Q: What does r²SCAN give for SmRu2 [P63/mmc]?
A: The real part of the dielectric constant at a wavelength of 633 nm is -6.3 and the optical dielectric constant (imaginary part, 633 nm) is 38.

Task: estimate the r²SCAN result for SrAg2In [Pnma].
Answer: real part of the dielectric constant at a wavelength of 633 nm -7.3 and optical dielectric constant (imaginary part, 633 nm) 20

Q: What does r²SCAN give for tetragonal Pd<sub>9</sub>PtZn<sub>2</sub> [P4/mmm, no. 123]?
A: The real part of the dielectric constant at a wavelength of 633 nm is -15 and the optical dielectric constant (imaginary part, 633 nm) is 18.

Task: estimate the r²SCAN result for tetragonal MgPd<sub>15</sub>Sb<sub>4</sub> [P4/mmm, no. 123].
Answer: real part of the dielectric constant at a wavelength of 633 nm -4.6 and optical dielectric constant (imaginary part, 633 nm) 34